A15 Mo₃Si (#223) was studied in BLYP, where its unit cell volume (8 atoms) equals 123.0 Å³.
Within DFT-r2SCAN, ordered Sn₀.₁₂₅Ge₀.₅₆₂₅Si₀.₃₁₂₅ (#160) is found to have a volume of the conventional unit cell (hexagonal axes) of 1118 Å³ and a number of atoms in the cell of 48.
CaSnN₂ (#227) was studied in DFT-r2SCAN, where its conventional cell volume (Z = 16) equals 834.6 Å³ and its volume per atom equals 13.04 Å³.
Within DFT-PBEsol, NbZrW₂C₄ (#10) is found to have a unit cell volume (Z = 1) of 87.35 Å³.